tetragonal ZnCdSi2As4 (#121) by DFT (r2SCAN) → cell volume 362.9 Å³, number of formula units Z 2
hexagonal Al3ZnZr2 (#194) by DFT (r2SCAN) → conventional cell volume (Z = 2) 207.6 Å³
ZnGe2 (Fm-3m) by optB88-vdW → unit cell volume (Z = 4) 240.2 Å³, volume per atom 20.02 Å³
tetragonal NbAlBa2O6 (#123) by DFT (PBEsol) → unit-cell volume 126.8 Å³, number of formula units Z 1